DFT results

DFT-PBEsol gives yttrium gallium nitride (YGaN₂) [P3m1] (-3% biaxial strain in the (0001) plane) a hole mass (harmonic mean over directions) of 1.483 m_e, a shear modulus (Hill average) of 28.65 GPa, a Young's modulus (Hill average) of 80.64 GPa, an elastic constant C11 of 212.6 GPa and an elastic constant C12 of 98.97 GPa.
DFT (LDA) gives Al2BP3 [I-4m2] (+0.5% uniaxial strain along [100]) a hole mass (harmonic mean over directions) of 0.335 m_e.